GGA-PBE predicts that rutile TaO2 (space group P42/mnm) has a conventional cell volume (6 atoms) of 71.83 Å³.
r²SCAN+rVV10 gives orthorhombic Ba$_2$BiAs$_2$ (barium bismuth arsenide) (space group Cmmm) a volume of the unit cell of 318.9 Å³ and a number of atoms in the cell of 10.
r²SCAN gives rhombohedral BaHf$_4$S$_8$ (barium hafnium sulfide) (space group R3m) a volume of the unit cell (hexagonal axes) of 1044 Å³ and a number of atoms in the cell of 39.
r²SCAN gives monoclinic ordered Ga$_{0.25}$Al$_{0.75}$N (space group Cm) a unit cell volume of 170.4 Å³ and a number of atoms in the cell of 16.
LDA predicts that zinc-blende SiGe (space group F-43m) has a volume of the unit cell of 168.8 Å³ and a number of atoms in the cell of 8.
GGA-PBEsol gives rhombohedral Nb$_3$PdS$_6$ (niobium palladium sulfide) (space group R$\bar{3}$) a unit cell volume (hexagonal axes) of 528.8 Å³, a number of formula units Z of 3 and a volume per atom of 17.63 Å³.
LDA predicts that tetragonal Ge$_2$Si (space group I4/mmm) has a unit cell volume (Z = 2) of 103.2 Å³ and a volume per atom of 17.21 Å³.
HSE06 predicts that monoclinic B$_8$C$_4$Se$_3$S (space group C2) has a volume of the unit cell of 302.8 Å³ and a number of formula units Z of 2.